According to r²SCAN, CaIrF₆ (space group R3̄, No. 148) has a formation energy relative to the convex hull of 0.0 meV per atom, a cohesive energy (E_coh) of 4.45 eV atom⁻¹, a mass per unit volume of 4.81 g/cm³, a formation energy per atom including spin-orbit coupling of -2.675 eV atom⁻¹ and a SOC-corrected cohesive energy of 4.39 eV atom⁻¹.

At the r2SCAN+U level, chromium(III) tantalate (space group I4₁md, No. 109) shows a formation energy relative to the convex hull of 0.0 meV per atom, a mass per unit volume of 7.54 g/cm³ and a formation energy per atom including spin-orbit coupling of -2.873 eV atom⁻¹.

At the r²SCAN level, KCrP2S7 (space group C2) shows a formation energy relative to the convex hull of 0.0 meV per atom, a cohesive energy (E_coh) of 3.61 eV atom⁻¹ and a mass per unit volume of 2.37 g/cm³.

In experiments on PbNi(SeO3)2 (β, orthorhombic), the density is 5.996 g/cm³ (single crystal, calculated from X-ray cell). At the r2SCAN+U level, PbNi(SeO₃)₂ (space group Pnma, No. 62) shows a formation energy relative to the convex hull of 0.0 meV per atom, a mass per unit volume of 6.27 g/cm³ and a formation energy per atom including spin-orbit coupling of -1.119 eV atom⁻¹.